Computed values

Within r²SCAN+U, La<sub>5</sub>MnOs<sub>3</sub>O<sub>16</sub> (space group P-1) is found to have an effective mass of electrons of 2.40 m_0.
Within r2SCAN meta-GGA, Ag<sub>3</sub>Sn<sub>2</sub>Ge<sub>3</sub>P<sub>6</sub> (space group I-43m) (calculated at 600 K) is found to have a Λ<sub>median</sub> of heat-carrying phonons of 7.7 nm, a median speed of heat-carrying phonons of 1.9 km s⁻¹ and a median relaxation time of heat-carrying phonons of 3.3 ps.
Within HSE06 hybrid DFT, MgHg<sub>2</sub>S<sub>3</sub> (space group Cc) is found to have an atomic volume of 24.8 Å^3/atom.
Within r²SCAN+rVV10, FrRb<sub>2</sub>Ag<sub>3</sub>P<sub>2</sub> (space group R-3m) is found to have a splitting of the top two valence bands of 0.00 eV.